{"compound": "MnFe4", "space_group": "Fmmm", "method": "r2SCAN", "PDOS(EF) of manganese 3d orbitals per eV per atom of Mn": 0.85, "PDOS(EF) of iron 3d orbitals per eV per atom of Fe": 0.61}
{"compound": "Mg3CdSe4", "space_group": "P-43m", "system": "holes", "method": "HSE06 + spin-orbit coupling", "peak τ-scaled power factor σS²/τ at room temperature [×10¹⁰ W/(m K² s)]": 9.9, "peak τ-scaled power factor σS²/τ at 600 K [×10¹⁰ W/(m K² s)]": 33, "peak τ-scaled power factor σS²/τ at 900 K [×10¹⁰ W/(m K² s)]": 55}
{"compound": "AgBiCo2F8", "space_group": "Cmmm", "method": "r²SCAN+U", "elastic tensor component C44 [GPa]": 32.4, "elastic tensor component C55 [GPa]": 3.8, "elastic tensor component C66 [GPa]": 1.0}
{"compound": "TiPtSi", "space_group": "F-43m", "system": "at 6 GPa", "method": "HSE06", "calculated VBM–CBM gap [eV]": 1.7}
{"compound": "La3YO", "space_group": "Pm-3m", "method": "HSE06", "longitudinal wave speed cL in a polycrystal [km s⁻¹]": 3.815, "shear sound speed (polycrystalline) [km s⁻¹]": 2.120, "Debye characteristic temperature from elastic data [K]": 231.3}
{"compound": "La6PN4", "space_group": "Cmcm", "method": "r2SCAN", "fractional change in magnetic moment per fractional change in volume": 5.82, "bulk modulus B [GPa]": 86.0}
{"compound": "YHfNi2", "space_group": "P4/mmm", "method": "r2SCAN", "L*": 71, "redness (a*)": -1, "CIELAB b* (+ yellow, − blue)": -1, "CIELAB chroma": 1}
{"compound": "HfSnPt2S8", "space_group": "C2/c", "method": "LAK", "remark": "doubtful: it includes the strain energy of another functional's geometry", "energy relative to the C2/m ordering with 67% unlike pairs [meV atom⁻¹]": -7.523}